Simulation summary

formula; space group; system; functional; result; lab value
C26H30N8NiS4; P-1; -; HSE06; "calculated minimum direct band gap 2.37 eV; calculated Eg^SOC 2.36 eV"; -
trigonal RbLiOsCl₆; P312; -; HSE06; calculated minimum direct band gap 1.57 eV; -
monoclinic Bi₂Ti₄O₁₁; C2/m; spin-paired calculation; r2SCAN+rVV10; calculated minimum direct band gap 2.92 eV; -
orthorhombic Ba₂SnS₃F₂; Pnma; -; HSE06; "calculated minimum direct band gap 3.46 eV; calculated Eg^SOC 3.42 eV; calculated lowest direct bandgap including spin-orbit interaction 3.42 eV"; Ba2SnS3F2 (orthorhombic): band gap = 3.21 eV (powder)
CsTlThCl6; P-31c; -; HSE06; "calculated minimum direct band gap 4.92 eV; calculated Eg^SOC 4.73 eV; calculated lowest direct bandgap including spin-orbit interaction 4.73 eV"; -
monoclinic Cu₂TiS₃; C2/m; -; HSE06; "calculated minimum direct band gap 1.26 eV; calculated Eg^SOC 1.03 eV"; -
orthorhombic CsNaReH₉; Pnma; -; HSE06; "calculated minimum direct band gap 6.25 eV; calculated Eg^SOC 6.08 eV; calculated lowest direct bandgap including spin-orbit interaction 6.08 eV"; -
CePdF6; P-31c; -; r2SCAN; calculated minimum direct band gap 1.23 eV; -
cubic BaNbF₇; Pa-3; -; HSE06; "calculated minimum direct band gap 7.15 eV; calculated Eg^SOC 7.14 eV"; -
EuGa2I6; R3; -; HSE06; "calculated minimum direct band gap 3.05 eV; calculated Eg^SOC 2.73 eV"; -
monoclinic UHfSe₄; C2/m; -; HSE06; calculated minimum direct band gap 1.62 eV; -
ilmenite-type ZnGeO₃; -; -; HSE06; calculated minimum direct band gap 4.56 eV; -
GaRhSe3; R3m; -; HSE06; calculated minimum direct band gap 1.72 eV; -
Ag2BeSiO4; I-4; -; HSE06; "calculated minimum direct band gap 3.08 eV; calculated Eg^SOC 2.61 eV"; -
NaTl3Zn2F8; P-3m1; -; HSE06; "calculated minimum direct band gap 5.14 eV; calculated Eg^SOC 4.91 eV; calculated lowest direct bandgap including spin-orbit interaction 4.98 eV"; -
triclinic PtB₂S₄O₁₆; P-1; -; GW (G0W0 from r2SCAN); "calculated minimum direct band gap 6.02 eV; quasiparticle weight at the valence band maximum 0.81; quasiparticle residue at the bottom of the conduction band 0.81; calculated Eg^SOC 5.82 eV; calculated lowest direct bandgap including spin-orbit interaction 5.82 eV"; -
orthorhombic Cu₅Sc₃In₂O₁₀; C222₁; -; HSE06; "calculated minimum direct band gap 3.07 eV; calculated Eg^SOC 3.02 eV"; -
trigonal CrPoBr; P3m1; -; r2SCAN+rVV10; "calculated minimum direct band gap 1.36 eV; calculated Eg^SOC 0.00 eV"; -
tetragonal CdGa₂SiAs₄; I-42m; -; HSE06; "calculated minimum direct band gap 1.18 eV; calculated Eg^SOC 1.10 eV"; -
monoclinic Na₂CrZr₂Se₆; C2/m; -; HSE06; calculated minimum direct band gap 0.87 eV; -
trigonal ZnRe₂O₈; P-3m1; -; r2SCAN+rVV10; "calculated minimum direct band gap 4.52 eV; calculated Eg^SOC 4.40 eV"; -
monoclinic Rb₃Sc₂NpTe₆; C2/m; -; HSE06; calculated minimum direct band gap 1.73 eV; -
monoclinic Cu₂NiSnS₄; C2; -; HSE06; calculated minimum direct band gap 1.14 eV; -
Fe(SCN)2; C2/m; -; HSE06; calculated minimum direct band gap 2.97 eV; -